Simulation summary

BaSr2Fe2O6 (space group I4/mmm, No. 139) | r2SCAN+U | net moment per formula unit 0.00 μB
BaTc(PO4)2 (space group C2/m, No. 12) | r²SCAN | net moment per formula unit 0.00 μB